| Formula | Symmetry | System | Theory | Remark | Result |
|---|---|---|---|---|---|
| tetragonal HgSr2P2 | No. 139 | - | r2SCAN | - | ρ 4.67 g/cm^3; energy relative to competing phases 22 meV per atom; cohesive energy Ec 3.15 eV/atom |
| monoclinic SiICl2 | No. 12 | - | r2SCAN+rVV10 shifted to the HSE06 gap | - | E_onset (direct absorption, α = 1/μm) 4.73 eV; theoretical excess of the optical onset over the energy gap 0.17 eV; absorption coefficient at 589 nm from direct transitions 0.00 per μm; ideal PCE at 0.5 μm absorber thickness (direct transitions only) 0.0 % |
| tetragonal Pd6ThLa | No. 123 | neutral Va_Pd center | r2SCAN | - | ΔM_tot per vacancy 0.00 μ_B |
| monoclinic InSc4S2 | No. 11 | I_S center, 1 of 8 replaced | LDA | - | mean density of states in a window of roughly ±0.4 eV centred on EF 0.704 states/eV per atom |
| orthorhombic IrW3B3 | No. 63 | - | r2SCAN | - | W 5d partial density of states at the Fermi level per eV per W atom 0.74; Ir 5d partial density of states at the Fermi level per eV per Ir atom 0.63; B 2p partial density of states at the Fermi level per eV per B atom 0.095 |
| high-pressure orthorhombic iron tetraphosphide | - | - | r2SCAN | - | main component Vzz of the EFG tensor at Fe -3.26 ×10²¹ V/m²; ηQ(Fe) 0.93 |
| tetragonal Al2HgS4 | No. 82 | 300 K | r2SCAN | - | third-order anharmonic force in classically sampled thermal configurations as a percent of the harmonic force 19; percent of heat-carrying phonon scattering due to four-phonon processes 16; coherences' conductivity κC as a percentage of total lattice thermal conductivity 4 |
| tetragonal In2Pd8S | No. 123 | - | r2SCAN | - | modulus of rigidity 49.3 GPa; Young's modulus 134 GPa; Poisson's ratio ν 0.36; ρ 10.6 g/cm^3; bulk modulus 158 GPa; elastic anisotropy (universal index) 0.33 |
| tetragonal AlInP2(112) | No. 115 | terminated by P over InAl | r2SCAN | - | surface energy 0.8 J/m^2 |
| film of Bi2Al4O9(100) on MgAl2O4(110) | - | - | r2SCAN+rVV10 with HSE06 band edges | - | VBM of Bi2Al4O9 relative to MgAl2O4 0.988 eV; CBM of Bi2Al4O9 relative to MgAl2O4 -2.42 eV |
| Zr2BeSiTe | P-6m2 | - | r2SCAN | - | E_f -0.9 eV/atom |
| orthorhombic Cu4Ti(001) | No. 62 | 6.4 Å slab | HSE06 | doubtful: it includes the strain energy of another functional's geometry | surface energy 1.8 J/m^2 |